Computed values

| Compound | Space group | Method | Result |
|---|---|---|---|
| TaVW2S8 | #25 | r2SCAN+rVV10 | E_hull 40 meV atom⁻¹; cohesive energy per atom 5.55 eV atom⁻¹; electronic density of states at the Fermi level N(E_F) 0.28 per eV per atom; Sommerfeld constant without mass enhancement 8.0 mJ/(mol K²); theoretical density 6.47 g/cm³; ΔE_f with SOC -0.988 eV atom⁻¹ |
| Hf2CrIr | #225 | r2SCAN | E_hull 132 meV atom⁻¹; cohesive energy per atom 6.31 eV atom⁻¹; electronic density of states at the Fermi level N(E_F) 0.82 per eV per atom; Sommerfeld constant without mass enhancement 7.68 mJ/(mol K²); theoretical density 14.81 g/cm³; ΔE_f with SOC -0.495 eV atom⁻¹ |
| AgSb4Te7 | #164 | r2SCAN+rVV10 | E_hull 0.0 meV atom⁻¹; cohesive energy per atom 2.78 eV atom⁻¹; electronic density of states at the Fermi level N(E_F) 0.35 per eV per atom; Sommerfeld constant without mass enhancement 10.0 mJ/(mol K²); theoretical density 6.61 g/cm³; ΔE_f with SOC -0.112 eV atom⁻¹ |
| Ba6Sr2Ag | P-6m2 | r2SCAN | E_hull 50 meV atom⁻¹; cohesive energy per atom 2.11 eV atom⁻¹; electronic density of states at the Fermi level N(E_F) 0.76 per eV per atom; Sommerfeld constant without mass enhancement 16.20 mJ/(mol K²); theoretical density 3.46 g/cm³ |
| BaAuGa2 | #63 | r2SCAN | E_hull 65 meV atom⁻¹; cohesive energy per atom 3.37 eV atom⁻¹; electronic density of states at the Fermi level N(E_F) 0.40 per eV per atom; Sommerfeld constant without mass enhancement 3.76 mJ/(mol K²); theoretical density 7.92 g/cm³; ΔE_f with SOC -0.599 eV atom⁻¹ |
| MnRh2Ir8 | #12 | r2SCAN | E_hull 19 meV atom⁻¹; cohesive energy per atom 6.56 eV atom⁻¹; electronic density of states at the Fermi level N(E_F) 0.92 per eV per atom; Sommerfeld constant without mass enhancement 23.8 mJ/(mol K²); theoretical density 19.37 g/cm³; ΔE_f with SOC -0.100 eV atom⁻¹ |
| CaMg2BiN | P4/mmm | r2SCAN | E_hull 102 meV atom⁻¹; cohesive energy per atom 3.32 eV atom⁻¹; electronic density of states at the Fermi level N(E_F) 0.001 per eV per atom; Sommerfeld constant without mass enhancement 0.015 mJ/(mol K²); theoretical density 5.41 g/cm³; ΔE_f with SOC -0.795 eV atom⁻¹ |
| Ba2Mg | Pnma | r2SCAN | E_hull 16 meV atom⁻¹; cohesive energy per atom 1.96 eV atom⁻¹; electronic density of states at the Fermi level N(E_F) 0.43 per eV per atom; Sommerfeld constant without mass enhancement 3.03 mJ/(mol K²); theoretical density 3.37 g/cm³ |